{"compound": "B2 Nb1 W1", "space_group": "Amm2", "method": "PBEsol+DMFT", "remark": "doubtful: differences from other cells or methods may come from unequal k-meshes, smearings or other settings", "Sommerfeld constant [mJ/(mol K²)]": 3.928}
{"compound": "Co4 Ga1 Sn3", "space_group": "Pmmm", "method": "PBEsol+DMFT", "Sommerfeld constant [mJ/(mol K²)]": 43.784}
{"compound": "Ga2 Mg1 Se2 Te2", "space_group": "P1", "method": "r²SCAN+rVV10", "C_V,m at 50 K [J/(mol K)]": 65.1, "C_V,m at 100 K [J/(mol K)]": 116.9, "C_V,m at 200 K [J/(mol K)]": 154.7, "C_V,m at 298 K [J/(mol K)]": 165.2, "C_V,m at 600 K [J/(mol K)]": 172.2, "C_V,m at 1000 K [J/(mol K)]": 173.6}
{"compound": "Ir7 La3 Ni2", "space_group": "R-3m", "method": "DFT-r2SCAN", "hull distance [meV per atom]": 4, "cohesive energy (E_coh) [eV atom⁻¹]": 6.53, "density of states at the Fermi level [per eV per atom]": 0.91, "Sommerfeld parameter γ from the bare DOS at E_F [mJ/(mol K²)]": 25.7, "ρ_calc [g/cm3]": 14.71, "DFT+SOC formation energy [eV atom⁻¹]": -0.618}
{"compound": "Al2 C2 Sr1", "space_group": "P-3m1", "method": "DFT-PBEsol", "lowest zone-center optical phonon frequency (negative if imaginary) [cm^-1]": 142.8, "direction-averaged CLTE at room temperature [×10⁻⁶ K⁻¹]": 7.717, "basal-plane linear expansion coefficient α_⊥ at room temperature [×10⁻⁶ K⁻¹]": 5.764, "linear thermal expansion coefficient parallel to the c axis at room temperature [×10⁻⁶ K⁻¹]": 11.62, "macroscopic Grüneisen parameter at room temperature": 1.258, "heat capacity at constant pressure (300 K) [J/(mol K)]": 94.70}
{"compound": "α-WB", "space_group": "I41/amd", "method": "r²SCAN, harmonic, at constant volume", "lattice specific heat at 298 K in the harmonic approximation (r2SCAN) [J/(mol K)]": 37.2, "lab value": "heat capacity 33.52 J/(mol K) (298.16 K)"}
{"compound": "ZrTi2NiPd3As4", "space_group": "Pm", "method": "DFT-r2SCAN", "hull distance [meV per atom]": 30, "cohesive energy (E_coh) [eV atom⁻¹]": 4.74, "density of states at the Fermi level [per eV per atom]": 0.15, "Sommerfeld parameter γ from the bare DOS at E_F [mJ/(mol K²)]": 3.7, "ρ_calc [g/cm3]": 7.80}
{"compound": "normal spinel manganese gallium oxide (MnGa2O4)", "method": "harmonic phonons in HSE06 (as a correction to r²SCAN's, with PBEsol+U's Born charges)", "vibrational contribution to the entropy at T = 298 K at the HSE06 level [J/(mol K)]": 123.9, "lattice heat capacity at 298 K from HSE06 harmonic phonons [J/(mol K)]": 133.0, "ω_upper/ω_lower of the lowest phonon gap (HSE06, 1 if none)": 1.06, "HSE06 highest zone-center phonon frequency without the non-analytical correction [cm^-1]": 712, "largest imaginary phonon frequency (HSE06, given as negative, 0 if none) [cm^-1]": 0, "lowest zone-center optical phonon frequency (HSE06, imaginary shown as negative) [cm^-1]": 138}